First-principles data

With r2SCAN, we obtain for MgLaSc2Pd4 [R-3m, rhombohedral] a unit cell volume (hexagonal axes) of 476.3 Å³ and a number of atoms in the cell of 24.
Calculations on LiAlSnS4 [I-4, tetragonal] with rev-vdW-DF2 yield a cell volume of 318.6 Å³, a number of formula units Z of 2 and a volume per atom of 22.76 Å³.